Calculated properties

When AgAlSi₂O₆ (No. 15) is calculated with HSE06, the high-frequency dielectric constant ε∞ is 2.64, the optical index n is 1.62, the Δn is 0.045, the below-gap reflectance is 0.057 and the electronic polarizability αe is 11.0 Å³ per formula unit.

When BiScWO₆ (No. 163) is calculated with HSE06, the high-frequency dielectric constant ε∞ is 5.36, the optical index n is 2.31, the Δn is 0.041, the below-gap reflectance is 0.157 and the electronic polarizability αe is 16.9 Å³ per formula unit.

When Bi₄Sb₂S₉ (No. 15) is calculated with HSE06, the high-frequency dielectric constant ε∞ is 9.40, the optical index n is 3.07, the Δn is 0.210, the below-gap reflectance is 0.258 and the electronic polarizability αe is 73.1 Å³ per formula unit.

We ran HSE06 on Tl₂PbMo₂O₈ (No. 166) and found that its high-frequency dielectric constant ε∞ is 4.14, its optical index n is 2.03, its Δn is 0.057, its below-gap reflectance is 0.116 and its electronic polarizability αe is 27.9 Å³ per formula unit.